First-principles data

Formula	Space group	Theory	Result
MgCO3	Pnma	SevenNet-0 (machine-learned potential)	unit cell volume (20 atoms) 200.0 Å³
Ga5BP4Sb2	Pmm2	PET-OMat-S (machine-learned potential)	unit cell volume 260.0 Å³; number of atoms in the cell 12; volume per atom 21.67 Å³
Hg2SeTe	P3m1	MACE-MPA-0 (machine-learned potential)	unit cell volume 272.5 Å³; number of formula units Z 2
In2AgAu2	P3m1	LDA	unit cell volume 193.8 Å³; number of atoms in the cell 10; volume per atom 19.38 Å³